DFT results

Ag2InSbO6 (Pc) was studied in r2SCAN+rVV10, where its unit-cell volume (Z = 8) equals 1022 Å³.